{"compound": "Ca2Au3Bi", "space_group": "Pmm2", "method": "r²SCAN", "bare intraband plasma frequency ħω_p [eV]": 4.98, "smallest principal Drude plasma energy ħω_p [eV]": 4.37, "lowest plasmon energy ħω_pl [eV]": 2.10, "width of the transparent window on the high-energy side of the plasmon [eV]": 0.00, "plasmonic figure of merit −ε′/ε″ at 633 nm": 0.15, "solar-weighted absorptance of an optically thick sample [%]": 43}
{"compound": "P3₁21 Se(101̄0)/I4/mmm Dy₂O₂Te(103) stack", "method": "r²SCAN+rVV10", "work per unit area to separate the interface into two free surfaces [J/m^2]": 0.41, "shortest nearest-neighbour distance across the interface [Å]": 2.64, "potential step due to the interface dipole [eV]": 0.33}
{"compound": "FrCoPO₄", "space_group": "Pna2₁", "method": "r²SCAN+U", "calculated minimum direct energy gap [eV]": 3.88, "calculated energy gap including spin-orbit interaction [eV]": 3.80}
{"compound": "Li2CrCl4", "space_group": "C2/m", "method": "r²SCAN+U", "rms atomic displacement of lithium per Cartesian direction at 0 K [Å]": 0.115, "rms atomic displacement of chromium per Cartesian direction at 0 K [Å]": 0.052, "rms atomic displacement of chlorine per Cartesian direction at 0 K [Å]": 0.061}
{"compound": "K2Pd2PaS4", "space_group": "C2/m", "method": "r²SCAN", "formation energy from the elements [eV atom⁻¹]": -1.32}
{"compound": "SrTiO₃", "space_group": "R3̄c", "system": "Hᵢ", "method": "DD-RSH-CAM", "remark": "By its imaginary polar vibration the perfect crystal would distort at 0 K, and these numbers are for the undistorted form", "charge-state transition level (+/0) referenced to the VBM [eV]": 4.33, "charge-state transition level (+/0) under the CBM [eV]": 0.00}
{"compound": "Mg₂Cu₂Au₃", "space_group": "Cmmm", "method": "r²SCAN", "electric field gradient Vzz at Mg [×10²¹ V/m²]": -0.37, "quadrupole asymmetry parameter for magnesium": 0.36, "modulus of the magnesium nuclear quadrupole coupling e²Qq/h [MHz]": 1.80, "highest Mg NQR frequency [MHz]": 0.526, "electric field gradient Vzz at Cu [×10²¹ V/m²]": -1.80, "quadrupole asymmetry parameter for copper": 0.33}
{"compound": "Nb₂CrMn", "space_group": "Fm3̄m", "system": "uniaxial strain ∥ [001]: +2%, transverse dimensions constant", "method": "HSE", "minimum optical phonon frequency ω_min at the Γ point (imaginary modes negative) [cm-1]": 220.1}
{"compound": "Sr₄RuO₆", "space_group": "R3̄c", "system": "300 K", "method": "r²SCAN", "median free path of the heat carriers [nm]": 27, "median heat-carrier speed [km s⁻¹]": 2.9, "median phonon scattering time for heat-carrying modes [ps]": 7.0}
{"compound": "SnAs₃Te₆", "space_group": "P2₁/m", "system": "tin-119 Mössbauer spectra", "method": "r²SCAN+rVV10", "chemical isomer shift of tin relative to SnO₂ or CaSnO₃ [mm/s]": 2.68, "ΔEQ(Sn) [mm/s]": -0.32, "electric field gradient Vzz at Sn [×10²¹ V/m²]": 3.81, "quadrupole asymmetry parameter for tin": 0.16}
{"compound": "TmCu₃S₃", "space_group": "R3̄", "method": "r²SCAN", "electron effective mass in the ab plane [m_e]": 0.83, "c-axis electron effective mass [m_e]": 0.88}
{"compound": "Sr₂ScCrO₆", "space_group": "C2/m", "method": "r²SCAN+U", "electron mass in a direction 4° away from the perpendicular to the b–c plane [m_e]": 0.86, "me* at 4° from c [m_e]": 1.9, "electron effective mass along [010] [m_e]": 2.0}